DFT results

compound & symmetry & case & functional & remark & result \\
\hline
Cu$_{2}$K$_{2}$Cl$_{7}$ & P$\bar{1}$, no. 2 & - & r2SCAN+rVV10 & - & E$_{f}$ -1.25 eV atom⁻¹ \\
TiZr$_{3}$Pb$_{4}$O$_{12}$ & I4mm, no. 107 & electron transport & HSE06 with spin–orbit coupling & - & absolute Seebeck coefficient S(T = 900 K) at doping level N = 1e+18 cm⁻³ -506 μV/K; absolute Seebeck coefficient S(T = 900 K) at doping level N = 1e+19 cm⁻³ -310 μV/K; absolute Seebeck coefficient S(T = 900 K) at doping level N = 1e+20 cm⁻³ -136 μV/K \\
CrK$_{5}$Cl$_{8}$ & Cmmm, no. 65 & - & r2SCAN+U+rVV10 & - & magnetization 0.077 T \\
Ta3Cr8Ga & P3m1 & - & HSE06 & - & theoretical VBM–CBM gap 0.00 eV \\
Mo$_{2}$TaO$_{8}$ & Cm, no. 8 & - & r2SCAN+U & - & dν/dP of the highest-wavenumber mode 3.7 cm-1/GPa; mode Grüneisen parameter of the highest-frequency phonon 0.05; B$_{0}$ 15 GPa \\
Rh$_{3}$ZrSc$_{2}$Ge$_{3}$ & Amm2, no. 38 & - & r2SCAN & - & bulk modulus B$_{0}$ 164 GPa \\
AlInAg$_{2}$Se$_{4}$ & I$\bar{4}$, no. 82 & Al monovacancy & r2SCAN+rVV10 with HSE06 band edges & further charges may be stable & zero-phonon line for electron capture in charge state 0 0.91 eV \\
SnP & I4mm & - & r2SCAN & - & bulk modulus B$_{0}$ 66 GPa \\
AlGa$_{2}$NAs$_{2}$ & P3m1, no. 156 & - & r2SCAN & - & unit-cell edge length a 3.752 Å; cell parameter along the c axis 18.49 Å; crystal density 4.867 g cm⁻³; ⟨d$_{NN}$⟩ 2.193 Å \\
AuLa$_{2}$Sb & Cmcm, no. 63 & - & r2SCAN+rVV10 & - & occupied Sb 5s band center relative to the Fermi level -8.90 eV; 5p orbital population per Sb atom (occupied states) 3.6; occupied Sb 5p band center relative to the Fermi level -2.11 eV \\
NbSe$_{3}$ & P2$_{1}$/m, no. 11 & - & r2SCAN+rVV10 & - & avg. Bader charge (Nb) 1.67 e; avg. Bader charge (Se) -0.56 e \\
IrFeTi$_{2}$ & P4/mmm, no. 123 & - & r2SCAN & - & largest atomic magnetic moment 1.76 μB; magnetization 0.15 T; magnitude of the spin polarization at the Fermi level 42 %; energy of the lowest non-ferromagnetic order relative to the ferromagnetic state 22 meV per magnetic atom \\